r2SCAN+rVV10 run on C12H12CuN4O4 [C2/c] finished: magnetisation = 0.038 T